DFT results

We ran r²SCAN on Rh2SiAs (Pmc21) and found that its cell volume (8 atoms) is 117.7 Å³.
We ran PET-OMat-S (machine-learned potential) on W3MoN4 (P3m1) and found that its cell volume is 95.22 Å³ and its number of formula units Z is 1.
When BaSrBiTaO6 (R3) is calculated with SevenNet-0 (machine-learned potential), the cell volume (hexagonal axes, 30 atoms) is 474.7 Å³.
We ran r²SCAN on TiV2Cr (P4/mmm) and found that its cell volume (Z = 1) is 54.66 Å³.
We ran r²SCAN on Cd3Sn3S2Se4 (P-3m1) and found that its cell volume (Z = 1) is 289.2 Å³.
We ran GGA-PBEsol on Ti6Sb2O (C2/m) and found that its cell volume is 288.2 Å³, its number of atoms in the cell is 18 and its volume per atom is 16.01 Å³.
We ran GFN1-xTB (tight binding) on NbWMoS6 (Cm) and found that its cell volume (Z = 2) is 300.3 Å³.
When FeN (I4/mmm) is calculated with CHGNet 0.3.0 (machine-learned potential), the cell volume (Z = 2) is 33.73 Å³.